compound  space group  functional  result
Sc₂Se₃ (scandium sesquiselenide)  R-3m  r2SCAN+D3(BJ)  volume of the conventional unit cell (hexagonal axes, 15 atoms) 360.4 Å³
RbO  Immm  MACE-MPA-0 (machine-learned potential)  volume of the unit cell (8 atoms) 184.9 Å³
Sr₂CaMgSn₂  P-4m2  DFT (r2SCAN)  volume of the unit cell (6 atoms) 198.4 Å³; volume per atom 33.06 Å³
KCd₂InTe₂Se₂  Fmm2  DFT (r2SCAN)  unit cell volume 1088 Å³; number of formula units Z 4; volume per atom 33.99 Å³
CuCrF₅  C2/c  r2SCAN+U  conventional cell volume (Z = 4) 338.2 Å³
CaAu₄ZnIn  I-4m2  DFT-PBEsol  volume of the unit cell 265.5 Å³; number of atoms in the cell 14
Sn₄Se₃SC₄N₄F₄  Pm  r2SCAN+rVV10  unit cell volume 402.6 Å³; number of atoms in the cell 20
CsPO₃ (caesium metaphosphate)  Immm  DFT-PBEsol  conventional cell volume (Z = 4) 430.8 Å³
CuAu-I GaAlAs₂  -  GFN1-xTB (tight binding)  volume of the conventional unit cell 91.23 Å³; number of atoms in the cell 4; volume per atom 22.81 Å³
CuSi2  P4/mmm  WC  unit cell volume (Z = 1) 41.64 Å³
W2O3(BO3)2  R32  r2SCAN+D4  unit cell volume (hexagonal axes) 470.3 Å³; number of atoms in the cell 39
Pt6Ag2B  Fm-3m  DFT (r2SCAN)  unit cell volume 538.6 Å³; number of atoms in the cell 36; volume per atom 14.96 Å³
BaCaY₄O₈  F-43m  hybrid DFT (HSE06)  unit-cell volume 931.7 Å³; number of atoms in the cell 56
TiTaFeCo  F-43m  r2SCAN+rVV10  unit-cell volume (16 atoms) 219.0 Å³; volume per atom 13.69 Å³
BeMnF₄  Cmcm  DFT-PBE  cell volume V (24 atoms) 303.8 Å³
NdYV₈B₂  P6/mmm  DFT-PBE  volume of the unit cell 184.6 Å³; number of formula units Z 1